Computed values

## SrCa3Mg3 (Cmmm, #65)
DFT (r2SCAN) results
abs. cross section per particle volume (small sphere in water, 400–700 nm): 44 μm²/μm³
abs. cross section per particle volume (small sphere in water, 700–1350 nm): 5.8 μm²/μm³